compound  space group  theory  remark  magnetic moment [μB per formula unit]
TaTi  P21/m, monoclinic  r2SCAN  -  0.0
Sn5Te4  Cm, monoclinic  r2SCAN+rVV10  -  0.00
NiSeI  P3m1, trigonal  r2SCAN+rVV10  -  1.07
α-GeSe  Pnma  r2SCAN+rVV10  -  0.00
ilmenite TiNiO3  R-3, rhombohedral  LDA  other calculations of this phase find no net moment  2.0
SnCo2Fe5  I4/mmm, tetragonal  HSE06  another spin order may be lower  19.30
VCsSSe2  P-1, triclinic  SOGGA  other calculations of this phase find no net moment  0.88
Ga4Cu2Sr3  C2/m, monoclinic  r2SCAN  -  0.00
Ti4C3  C2/m  PBEsol  -  0.00
CuLi2O2  Immm, orthorhombic  HSE06  -  0.00
Pd2Li2B  P4/mbm, tetragonal  r2SCAN  -  0.00
CuCr4FeS8  F-43m  r2SCAN  -  7.01
In2Ni2Eu  C2/m, monoclinic  LDA+U  another spin order may be lower  7.08
VAgCs2S4  Fddd, orthorhombic  HSE06  -  0.00
Ni3Na2O5  C2/m, monoclinic  r2SCAN+U  the magnetic order is undecided  2.0
In4SeS4  I4/m, tetragonal  PBEsol  -  0.00
SnNiO3  R-3, rhombohedral  r2SCAN+rVV10  other calculations of this phase find no net moment  2.0
Ru2Co  C2/c  r2SCAN  another spin order may be lower  1.65
Cu3MoAsSe3  Cmc21  r2SCAN  -  0.00
HgFe4Ta  F-43m, cubic  SOGGA11  another spin order may be lower  6.3
InCsTeCl6  F-43m, cubic  rev-vdW-DF2  -  0.00
Cu2Ni4GeSi  P4/mmm, tetragonal  r2SCAN  -  0.00
Al2PtCo2  I4/mmm, tetragonal  LDA  another spin order may be lower  2.47
Co2YGeC  Cmcm, orthorhombic  r2SCAN  -  0.00
Al5N4  P-3m1  r2SCAN  -  0.00
V2Pt  Fmmm  r2SCAN  -  0.00
CoMnNa2H6  Fm-3m, cubic  r2SCAN  -  6.0
CuCoIrW  F-43m, cubic  HSE06  another spin order may be lower  1.09
Co4YLu  Immm, orthorhombic  r2SCAN  -  0.00
AuPt2Er  P4/mmm, tetragonal  r2SCAN  4f moments left out  0.00
CaRa2Si  P4/nmm, tetragonal  r2SCAN  -  0.00
skutterudite RhP3  -  r2SCAN  -  0.00